Computed values

Formula & Space group & Theory & Remark & Result \\
\hline
BFTe & R3m & PET-MAD-S 1.6+D3(BJ) (machine-learned potential) & - & unit cell volume (hexagonal axes) 175.8 Å³; number of atoms in the cell 9; volume per atom 19.54 Å³ \\
ordered Si0.75Ge0.25C & Amm2 & GFN1-xTB (tight binding) & - & unit cell volume 193.7 Å³; number of atoms in the cell 16; volume per atom 12.11 Å³ \\
AlAs4In5Sb2 & P3m1 & r²SCAN+SOC & - & cell volume 355.9 Å³; number of formula units Z 1 \\
MgMn4S8 & R-3m & r²SCAN & - & unit-cell volume (hexagonal axes) 751.1 Å³; number of atoms in the cell 39; volume per atom 19.26 Å³ \\
LiBa2Sr2BiTe3 & P63/mmc & r²SCAN+rVV10 & - & cell volume (Z = 2) 669.4 Å³ \\
zinc-blende cadmium monosulfide & - & PBE & - & volume of the unit cell (8 atoms) 208.4 Å³ \\
C4GeHfTi2 & P3m1 & r²SCAN & - & cell volume V (8 atoms) 107.8 Å³ \\
H3LiO5S & Pna2_1 & r²SCAN & - & conventional cell volume 395.2 Å³; number of atoms in the cell 40 \\
cobalt silicofluoride (CoSiF6) & C2/m & r²SCAN+U & - & conventional cell volume (Z = 2) 188.6 Å³ \\
CoRhTi4 & P4/mmm & r²SCAN & - & unit-cell volume (Z = 1) 88.92 Å³ \\
CdPd2Sc & Fm-3m & revTPSS & - & volume of the unit cell 271.7 Å³; number of atoms in the cell 16 \\
AlCu & R-3m & EAM (force field) & doubtful: it relaxed to a cell whose proportions differ from the given one's by over 8% & volume of the conventional unit cell (hexagonal axes) 86.50 Å³; number of formula units Z 3 \\
C5Ge2Si5 & Cm & PBEsol & - & cell volume (Z = 2) 373.9 Å³ \\
At2Br & C2 & rVV10 & - & cell volume (12 atoms) 504.4 Å³; volume per atom 42.03 Å³ \\
ordered Ba0.5Ca0.5O & P-6m2 & PBEsol & - & cell volume (4 atoms) 66.38 Å³ \\
AlBeInTe4 & I-4 & r²SCAN+rVV10 & - & cell volume 422.9 Å³; number of formula units Z 2 \\